orthorhombic Gd2Ni3Si5 (gadolinium nickel silicide) in Ibam
functional: r2SCAN
elastic shear modulus: 84.8 GPa
Young's modulus E: 212 GPa
Poisson's coefficient ν: 0.25
density ρ: 6.96 g/cm³
incompressibility K: 140 GPa
universal anisotropy index (5G_V/G_R + K_V/K_R − 6): 0.20

orthorhombic HfAsTe in Immm
functional: r2SCAN
elastic shear modulus: 64 GPa
Young's modulus E: 154 GPa

Sc2Hf2N3 in C2/m
functional: r2SCAN
elastic shear modulus: 131.3 GPa
Young's modulus E: 320 GPa

tetragonal Zr-Nb-Ag compound Zr2NbAg in P4/mmm
functional: r2SCAN
elastic shear modulus: 32.4 GPa
Young's modulus E: 88.6 GPa
Poisson's coefficient ν: 0.37
density ρ: 7.85 g/cm³
incompressibility K: 111 GPa
universal anisotropy index (5G_V/G_R + K_V/K_R − 6): 2.0

orthorhombic BaSc2Te4 (barium scandium telluride) in Pnma
functional: r2SCAN+rVV10
elastic shear modulus: 27 GPa
Young's modulus E: 68 GPa

triclinic C20H26CoF8N4O10 in P-1
functional: r2SCAN+rVV10
elastic shear modulus: 6.8 GPa
Young's modulus E: 18.1 GPa
Poisson's coefficient ν: 0.33
density ρ: 1.75 g/cm³
incompressibility K: 15.7 GPa
universal anisotropy index (5G_V/G_R + K_V/K_R − 6): 2.7

tetragonal Ta-W-Mo compound TaW4Mo5 in P4/mmm
functional: r2SCAN
elastic shear modulus: 135 GPa
Young's modulus E: 350 GPa
Poisson's coefficient ν: 0.30
density ρ: 14.5 g/cm³
incompressibility K: 285 GPa
universal anisotropy index (5G_V/G_R + K_V/K_R − 6): 0.15

half-Heusler MnAuSn
functional: r2SCAN
elastic shear modulus: 29 GPa
Young's modulus E: 78 GPa

hexagonal Sc-Cu-In compound Sc6CuIn2 in P-62m
functional: r2SCAN
elastic shear modulus: 43.4 GPa
Young's modulus E: 108 GPa
Poisson's coefficient ν: 0.25
density ρ: 4.62 g/cm³
incompressibility K: 71.0 GPa
universal anisotropy index (5G_V/G_R + K_V/K_R − 6): 0.14

rhombohedral Ba4CaS5 (barium calcium sulfide) in R-3m
functional: r2SCAN+rVV10
elastic shear modulus: 27.9 GPa
Young's modulus E: 70.3 GPa
Poisson's coefficient ν: 0.26
density ρ: 4.08 g/cm³
incompressibility K: 48.9 GPa
universal anisotropy index (5G_V/G_R + K_V/K_R − 6): 0.81

Co4InSb12 in Im-3
functional: r2SCAN
elastic shear modulus: 57.9 GPa
Young's modulus E: 143 GPa
Poisson's coefficient ν: 0.24
density ρ: 7.90 g/cm³
incompressibility K: 90.4 GPa
universal anisotropy index (5G_V/G_R + K_V/K_R − 6): 0.28

cubic Rb2SBr6 in Fm-3m
functional: r2SCAN+rVV10
elastic shear modulus: 10.0 GPa
Young's modulus E: 25.3 GPa
Poisson's coefficient ν: 0.27
density ρ: 4.11 g/cm³
incompressibility K: 18.3 GPa
universal anisotropy index (5G_V/G_R + K_V/K_R − 6): 0.62

trigonal Sr-Mg-Ag-In compound SrMgAg2In2 in P-3m1
functional: r2SCAN
elastic shear modulus: 23.4 GPa
Young's modulus E: 60.6 GPa
Poisson's coefficient ν: 0.30
density ρ: 6.18 g/cm³
incompressibility K: 47.1 GPa
universal anisotropy index (5G_V/G_R + K_V/K_R − 6): 0.71

hexagonal Ba2CuAgSb2 (barium copper silver antimonide) in P-6m2
functional: r2SCAN+rVV10
elastic shear modulus: 31.5 GPa
Young's modulus E: 77.6 GPa
Poisson's coefficient ν: 0.23
density ρ: 6.35 g/cm³
incompressibility K: 46.6 GPa
universal anisotropy index (5G_V/G_R + K_V/K_R − 6): 0.21

monoclinic La-Mg-Ag compound La2Mg6Ag in C2/m
functional: r2SCAN
elastic shear modulus: 22.0 GPa
Young's modulus E: 55.8 GPa
Poisson's coefficient ν: 0.27
density ρ: 3.77 g/cm³
incompressibility K: 40.6 GPa
universal anisotropy index (5G_V/G_R + K_V/K_R − 6): 1.1

β-CoSO4
functional: r2SCAN+U
elastic shear modulus: 44.7 GPa
Young's modulus E: 114 GPa
Poisson's coefficient ν: 0.27
density ρ: 3.75 g/cm³
incompressibility K: 80.7 GPa
universal anisotropy index (5G_V/G_R + K_V/K_R − 6): 0.21
measured: density = 3.77 g/cm³ (high-temperature orthorhombic, powder, 298 K)

RbBaTa2Nb3O9 in P4mm
functional: r2SCAN
elastic shear modulus: 122 GPa

Ra2AuAs in Fm-3m
functional: r2SCAN+rVV10
elastic shear modulus: 23 GPa
Young's modulus E: 58 GPa

monoclinic Na2SbB3O8 in P2_1/c
functional: r2SCAN
elastic shear modulus: 35.6 GPa
Young's modulus E: 86.2 GPa
Poisson's coefficient ν: 0.21
density ρ: 3.53 g/cm³
incompressibility K: 41.6 GPa
universal anisotropy index (5G_V/G_R + K_V/K_R − 6): 2.6

tetragonal SrRu2Sb2 (strontium ruthenium antimonide) in I4/mmm
functional: PBEsol
elastic shear modulus: 47 GPa
Young's modulus E: 122 GPa

orthorhombic Sr-Ni-Au compound Sr2NiAu in Amm2
functional: r2SCAN
elastic shear modulus: 20.4 GPa
Young's modulus E: 51.9 GPa
Poisson's coefficient ν: 0.27
density ρ: 6.46 g/cm³
incompressibility K: 38.2 GPa
universal anisotropy index (5G_V/G_R + K_V/K_R − 6): 0.24

hexagonal BaAuAs (barium gold arsenide) in P6_3/mmc
functional: r2SCAN+rVV10
elastic shear modulus: 36.3 GPa
Young's modulus E: 91.0 GPa
Poisson's coefficient ν: 0.25
density ρ: 8.38 g/cm³
incompressibility K: 58.8 GPa
universal anisotropy index (5G_V/G_R + K_V/K_R − 6): 0.23

rhombohedral Al3MoO6 (aluminum molybdenum oxide) in R32
functional: r2SCAN+U
elastic shear modulus: 139 GPa
Young's modulus E: 349 GPa

rhombohedral Zr-Ni-Cu compound Zr3Ni8Cu in R3m
functional: r2SCAN
elastic shear modulus: 82.9 GPa
Young's modulus E: 217 GPa
Poisson's coefficient ν: 0.31
density ρ: 8.54 g/cm³
incompressibility K: 185 GPa
universal anisotropy index (5G_V/G_R + K_V/K_R − 6): 0.14

monoclinic LiSnF3 (lithium tin fluoride) in P2_1/c
functional: r2SCAN+rVV10
elastic shear modulus: 14 GPa
Young's modulus E: 36 GPa

orthorhombic ScAlN2 (scandium aluminum nitride) in Pmc2_1
functional: r2SCAN
elastic shear modulus: 56.7 GPa
Young's modulus E: 152 GPa
Poisson's coefficient ν: 0.34
density ρ: 3.42 g/cm³
incompressibility K: 143 GPa
universal anisotropy index (5G_V/G_R + K_V/K_R − 6): 3.0

orthorhombic Ba-Mg-Au compound Ba3Mg4Au4 in Immm
functional: r2SCAN
elastic shear modulus: 17.5 GPa
Young's modulus E: 46.0 GPa
Poisson's coefficient ν: 0.32
density ρ: 7.20 g/cm³
incompressibility K: 41.4 GPa
universal anisotropy index (5G_V/G_R + K_V/K_R − 6): 0.97

tetragonal Ca2Rh3IrGe4 (calcium rhodium iridium germanide) in P-4m2
functional: r2SCAN
elastic shear modulus: 66.1 GPa
Young's modulus E: 167 GPa
Poisson's coefficient ν: 0.26
density ρ: 8.09 g/cm³
incompressibility K: 115 GPa
universal anisotropy index (5G_V/G_R + K_V/K_R − 6): 0.22

tetragonal Rb-Mn-Bi compound RbMnBi in P4/nmm
functional: r2SCAN+rVV10
elastic shear modulus: 12.9 GPa
Young's modulus E: 32.6 GPa
Poisson's coefficient ν: 0.26
density ρ: 5.88 g/cm³
incompressibility K: 22.6 GPa
universal anisotropy index (5G_V/G_R + K_V/K_R − 6): 1.3

RuSbTe in P21
functional: r2SCAN
elastic shear modulus: 79.6 GPa
Young's modulus E: 194 GPa
Poisson's coefficient ν: 0.22
density ρ: 8.67 g/cm³
incompressibility K: 116 GPa
universal anisotropy index (5G_V/G_R + K_V/K_R − 6): 0.37
measured: RuSbTe (arsenopyrite type, P21/c): density = 8.87 g/cm³ (298 K, X-ray density)

orthorhombic Yb-Pd-Zn compound YbPdZn in Pnma
functional: r2SCAN
elastic shear modulus: 24.9 GPa
Young's modulus E: 67.8 GPa
Poisson's coefficient ν: 0.36
density ρ: 9.92 g/cm³
incompressibility K: 82.9 GPa
universal anisotropy index (5G_V/G_R + K_V/K_R − 6): 1.4

tetragonal Ga4SiSb2Te in I-42m
functional: r2SCAN+rVV10
elastic shear modulus: 35 GPa
Young's modulus E: 87 GPa